orthorhombic La3CmO7 [Cmcm, No. 63]
functional: r²SCAN
⟨q_Bader⟩(La): 2.15 e
mean net Bader charge per curium atom: 2.36 e
⟨q_Bader⟩(O): -1.26 e

Ga2Sn2S5 [Pna21]
functional: r²SCAN
⟨q_Bader⟩(Ga): 1.31 e
⟨q_Bader⟩(Sn): 1.07 e
⟨q_Bader⟩(S): -0.95 e

tetragonal MnSmSbO [P4/nmm, No. 129]
functional: r²SCAN
⟨q_Bader⟩(Sm): 2.06 e
⟨q_Bader⟩(Mn): 0.62 e
⟨q_Bader⟩(Sb): -1.27 e
⟨q_Bader⟩(O): -1.40 e

C10H6N8 [P21/c]
functional: r2SCAN+rVV10
⟨q_Bader⟩(C): 0.67 e
⟨q_Bader⟩(H): 0.13 e
⟨q_Bader⟩(N): -0.93 e

orthorhombic Al6Ru5Mn [Cmmm, No. 65]
functional: r²SCAN
⟨q_Bader⟩(Mn): 0.08 e
⟨q_Bader⟩(Ru): -2.37 e
⟨q_Bader⟩(Al): 1.96 e

monoclinic NpBiLi2Te4 [P2/m, No. 10]
functional: r2SCAN+rVV10
⟨q_Bader⟩(Li): 0.90 e
⟨q_Bader⟩(Bi): 0.87 e
⟨q_Bader⟩(Np): 1.66 e
⟨q_Bader⟩(Te): -1.08 e

orthorhombic Bi2Te3 [Pnma, No. 62]
functional: r2SCAN+rVV10
⟨q_Bader⟩(Bi): 0.77 e
⟨q_Bader⟩(Te): -0.51 e

monoclinic RhSc2CoTe2 [Pm, No. 6]
functional: r²SCAN
⟨q_Bader⟩(Co): -0.68 e
⟨q_Bader⟩(Sc): 1.52 e
⟨q_Bader⟩(Rh): -1.06 e
⟨q_Bader⟩(Te): -0.64 e

TlNdMo2O8 [P4/nnc]
functional: r²SCAN
⟨q_Bader⟩(Tl): 0.83 e
⟨q_Bader⟩(Nd): 2.35 e
⟨q_Bader⟩(Mo): 2.73 e
⟨q_Bader⟩(O): -1.08 e

ordered Hf0.5Zr0.5O2 [I41md, No. 109]
functional: r²SCAN
⟨q_Bader⟩(Hf): 2.75 e
⟨q_Bader⟩(Zr): 2.72 e
⟨q_Bader⟩(O): -1.37 e

orthorhombic NiDy3Si2 [Pnma, No. 62]
functional: r²SCAN
⟨q_Bader⟩(Dy): 1.44 e
⟨q_Bader⟩(Ni): -1.01 e
⟨q_Bader⟩(Si): -1.66 e

cubic ZnIrYLa [F-43m, No. 216]
functional: r²SCAN
⟨q_Bader⟩(La): 1.30 e
⟨q_Bader⟩(Y): 1.61 e
⟨q_Bader⟩(Ir): -2.16 e
⟨q_Bader⟩(Zn): -0.75 e

monoclinic ULiSiO5 [C2/c, No. 15]
functional: r2SCAN+U
⟨q_Bader⟩(Li): 0.91 e
⟨q_Bader⟩(U): 2.97 e
⟨q_Bader⟩(Si): 3.32 e
⟨q_Bader⟩(O): -1.44 e

hexagonal TiK2Si3O9 [P63/m, No. 176]
functional: r²SCAN
⟨q_Bader⟩(K): 0.88 e
⟨q_Bader⟩(Ti): 2.47 e
⟨q_Bader⟩(Si): 3.32 e
⟨q_Bader⟩(O): -1.58 e

monoclinic W3V2Nb2 [C2/m, No. 12]
functional: r²SCAN
⟨q_Bader⟩(Nb): 0.46 e
⟨q_Bader⟩(V): 0.57 e
⟨q_Bader⟩(W): -0.69 e

orthorhombic C12H8N4O [Fdd2, No. 43]
functional: r2SCAN+rVV10
⟨q_Bader⟩(C): 0.28 e
⟨q_Bader⟩(H): 0.08 e
⟨q_Bader⟩(O): -0.36 e
⟨q_Bader⟩(N): -0.91 e

monoclinic SnY4PSe2 [P2/m, No. 10]
functional: r2SCAN+rVV10
⟨q_Bader⟩(Y): 1.75 e
⟨q_Bader⟩(Sn): -1.94 e
⟨q_Bader⟩(P): -2.00 e
⟨q_Bader⟩(Se): -1.52 e

monoclinic Rb3PuP2O8 [C2/m, No. 12]
functional: r2SCAN+U
⟨q_Bader⟩(Rb): 0.88 e
⟨q_Bader⟩(Pu): 2.25 e
⟨q_Bader⟩(P): 3.85 e
⟨q_Bader⟩(O): -1.57 e

Ce5AcN6 [C2/m]
functional: r²SCAN
⟨q_Bader⟩(Ce): 1.78 e
⟨q_Bader⟩(Ac): 1.76 e
⟨q_Bader⟩(N): -1.78 e

hexagonal Mn12Ca2As7 [P-6, No. 174]
functional: r²SCAN
⟨q_Bader⟩(Ca): 1.38 e
⟨q_Bader⟩(Mn): 0.60 e
⟨q_Bader⟩(As): -1.42 e

rhombohedral MnTl2Te3O12 [R-3m, No. 166]
functional: r²SCAN
⟨q_Bader⟩(Tl): 0.88 e
⟨q_Bader⟩(Mn): 2.07 e
⟨q_Bader⟩(Te): 3.49 e
⟨q_Bader⟩(O): -1.19 e

monoclinic ZrTlRbTe3 [P21/m, No. 11]
functional: r2SCAN+rVV10
⟨q_Bader⟩(Rb): 0.78 e
⟨q_Bader⟩(Tl): 0.45 e
⟨q_Bader⟩(Zr): 1.82 e
⟨q_Bader⟩(Te): -1.02 e

tetragonal Sn3Ga4MgSr2 [P-4m2, No. 115]
functional: r²SCAN
⟨q_Bader⟩(Sr): 1.41 e
⟨q_Bader⟩(Mg): 1.36 e
⟨q_Bader⟩(Ga): -0.67 e
⟨q_Bader⟩(Sn): -0.50 e

monoclinic Cu5Pt2La4 [P2/m, No. 10]
functional: r²SCAN
⟨q_Bader⟩(La): 1.46 e
⟨q_Bader⟩(Pt): -1.31 e
⟨q_Bader⟩(Cu): -0.64 e